Simulation summary

intermetallic Ni<sub>4</sub>AuCuSn<sub>2</sub> (space group R-3m) by MACE-MPA-0 (machine-learned potential) → unit cell volume (hexagonal axes, 24 atoms) 338.5 Å³
lithium metaniobate (space group P-1) by r2SCAN meta-GGA → volume of the unit cell (10 atoms) 123.0 Å³
intermetallic Ta<sub>4</sub>WMo (space group P4/mmm) by r2SCAN+SOC → unit cell volume 103.1 Å³, number of atoms in the cell 6
GdMnTeO6 (space group C2/c) by r2SCAN meta-GGA → volume of the conventional unit cell (36 atoms) 457.6 Å³, volume per atom 12.71 Å³